DFT-HSE06 predicts that Ta4Ir in I4/m, tetragonal has a cell volume V of 170.7 Å³ and a number of atoms in the cell of 10.
PET-OMat-S (machine-learned potential) gives ordered Ta0.5Nb0.5C in Pmm2, orthorhombic a cell volume V of 46.71 Å³ and a number of atoms in the cell of 4.
SG4 gives LiMgInO3 in Imm2, orthorhombic a cell volume V (12 atoms) of 123.0 Å³.
r²SCAN+U+rVV10 predicts that FeMoCl6 in P-31m, trigonal has a cell volume V (Z = 1) of 198.2 Å³.
LDA+SOC predicts that Mg4Pt2Ag in R-3m, rhombohedral has a cell volume V (hexagonal axes, 21 atoms) of 360.2 Å³.
DFT-HSE06 predicts that NaBiS2 in Pm, monoclinic has a cell volume V of 193.2 Å³ and a number of atoms in the cell of 8.
r²SCAN+rVV10 gives Cs2SnTeS2 in C2/m a cell volume V (Z = 4) of 933.6 Å³ and a volume per atom of 38.90 Å³.
r²SCAN+rVV10 gives α-BaAl2Ge2 a cell volume V of 476.8 Å³ and a number of atoms in the cell of 20.
DFT-HSE06 gives Na2Zn2Si2O7 in Ama2, orthorhombic a cell volume V (Z = 4) of 650.5 Å³ and a volume per atom of 12.51 Å³.
DFT-r2SCAN gives Be2Zn2Te3S in Pm a cell volume V of 184.9 Å³ and a number of formula units Z of 1.
CHGNet 0.3.0 (machine-learned potential) gives Sr2HfSnO6 in P4/mmm, tetragonal a cell volume V (Z = 1) of 140.8 Å³.
r²SCAN+rVV10 gives AgCo2Se4 in Fd-3m, cubic a cell volume V (56 atoms) of 1055 Å³.
DFT-PBE predicts that SnF2 in Fm-3m, cubic has a cell volume V of 204.2 Å³ and a number of formula units Z of 4.
DFT-PBEsol predicts that TiN in P-62m has a cell volume V of 61.52 Å³ and a number of formula units Z of 3.
HSEsol+SOC predicts that Sc3Zn4Si2 in P-62m, hexagonal has a cell volume V of 145.7 Å³ and a number of formula units Z of 1.
DFT-r2SCAN gives AlB2-type TiB2 in P6/mmm a cell volume V (Z = 1) of 25.53 Å³.